Formula  Space group  Case  Functional  Remark  Result
ScKCs₂At₆  Fm-3m, #225  -  r2SCAN+rVV10  -  energy above hull (E_hull) 55 meV per atom; ρ_calc 5.37 g/cm^3; spin-orbit-corrected formation energy per atom -1.251 eV/atom
CeFrS₂  R-3m, #166  -  r2SCAN+rVV10  -  minimum Ce–S interatomic distance 2.88 Å; minimum Fr–S interatomic distance 3.58 Å
Bi₂SbSe₃  P-3m1, #164  -  r2SCAN+rVV10  -  CIELAB lightness L* 78; CIE 1976 a* coordinate -2; b* (CIELAB color) -7; CIELAB chroma C* 8
AlTaO4  Pbcn  (111) surface  r2SCAN+rVV10  -  surface formation energy 1.73 J/m2
La₃CSb  Cmmm, #65  -  r2SCAN  -  volume per atom 28.1 Å³ per atom
half-Heusler RhScTe  -  -  HSE06+SOC  -  ratio of electrical conductivity to relaxation time at 600 K without doping 0.00099 ×10¹⁸ per Ω m s; ratio of electrical conductivity to relaxation time at 900 K without doping 0.038 ×10¹⁸ per Ω m s
Zr2Ni6Zn  C2/m  -  r2SCAN  -  unscreened Drude ħω_p 2.85 eV; smallest eigenvalue of the unscreened plasma frequency tensor 2.53 eV; lowest plasmon energy ħω_pl 15.29 eV; −ε1/ε2 at 633 nm 0.29; solar energy absorption of an opaque layer 36 %; luminous transmittance of a 10 nm thick film 23 %
Fe₄Hf₂ScGe₄  Immm, #71  -  r2SCAN  -  total magnetic moment per atom 0.00 Bohr magnetons per atom
SnAcRbS₄  P2₁/m, #11  -  r2SCAN+rVV10  -  energy above hull (E_hull) 14 meV per atom; atomisation energy per atom 4.44 eV/atom; ρ_calc 4.43 g/cm^3; spin-orbit-corrected formation energy per atom -1.511 eV/atom
PdNiZnO₄  Imma, #74  -  r2SCAN+U  -  first-order pressure coefficient of the electronic gap -3.0 meV/GPa; calculated dE_g/d ln V 0.53 eV; calculated logarithmic volume derivative of the minimum direct bandgap 0.51 eV; d ln μ/d ln V of the magnetic moment μ -0.04; bulk modulus of elasticity 175 GPa
Ba₂CaB₂O₆  C2/m, #12  substitutional potassium on the barium site  r2SCAN with HSE06 band edges  further charges may be stable  emission bandwidth at 300 K for electron capture by a center of charge 0 0.73 eV
InCdCl₃  Pnma, #62  -  r2SCAN+rVV10  -  heat of formation -1.27 eV/atom
C16H12N2  P21/c  -  r2SCAN+rVV10  -  electron band mass 3.40 m_0
VHfSe3Te  Pm  -  HSE06+D3(BJ)  -  highest spin magnetic moment among all atomic sites 1.784 μB
L12 Pd₃Ti  -  -1% biaxial strain in the (001) plane  HSE06  -  minimum optical phonon frequency ω_min at the Γ point (imaginary modes negative) 125.7 cm^-1
RuTe₂ (ruthenium ditelluride)  P-31m, #162  temperature: 300  Boltzmann equation in PET-MAD, on a structure that the potential relaxed and DFT didn't  -  mean lattice thermal conductivity κL at 300 K (BTE, machine learning potential) 7.06 W/mK; κL along the highest-κL direction (BTE, MLIP, 300 K) 8.08 W/mK; MLIP-BTE phonon thermal conductivity at 300 K, minimised over all directions 6.55 W/mK; lattice thermal conductivity anisotropy ratio κ_max/κ_min at 300 K (BTE, machine-learned potential) 1.23; average isotopically pure lattice thermal conductivity at 300 K (BTE, machine-learning potential) 7.41 W/mK; average phonon linewidth as a percentage of frequency at 300 K from a BTE calculation with a machine learning potential (MLP) 0.57 %
Ba₂ZnScB₃O₉  P-1, #2  positive charge carriers (holes)  HSE06+SOC  The holes are so heavy that they may hop rather than move in bands, which the calculation assumes  absolute Seebeck coefficient S(T = 300 K) at doping level N = 1e+18 cm⁻³ 756 μV K⁻¹; absolute Seebeck coefficient S(T = 300 K) at doping level N = 1e+19 cm⁻³ 557 μV K⁻¹; absolute Seebeck coefficient S(T = 300 K) at doping level N = 1e+20 cm⁻³ 358 μV K⁻¹; absolute Seebeck coefficient S(T = 300 K) at doping level N = 1e+21 cm⁻³ 156 μV K⁻¹
Ga₃Mn₂  P-3m1, #164  -1.2% biaxial strain in the (0001) plane  LDA  -  volume per atom 13.6 Å³ per atom
La4O4SeS2  Amm2  (101) surface  r2SCAN  -  surface formation energy 0.72 J/m2
CrTlLiO₄  P6₃, #173  -  r2SCAN  -  first-order pressure coefficient of the electronic gap -83.7 meV/GPa; calculated dE_g/d ln V 2.64 eV; calculated logarithmic volume derivative of the minimum direct bandgap 1.42 eV; bulk modulus of elasticity 31.5 GPa
dolomite-type SrSnB₂O₆  -  -  the RPA on formation and cohesion (on r2SCAN's orbitals)  from white Sn  RPA formation energy -2.676 eV/atom
In₃ZnZr₂  Cmmm, #65  -  r2SCAN  -  magnitude of the Zn quadrupole coupling constant 13.3 MHz; highest Zn NQR frequency 3.92 MHz
ordered CeGa₀.₅Al₂.₅  Amm2, #38  -  r2SCAN  -  volume per atom 21.1 Å³ per atom
Bi₈Ba₂₁Br₁₈  Fm-3m, #225  -  r2SCAN  -  bulk modulus B 16 GPa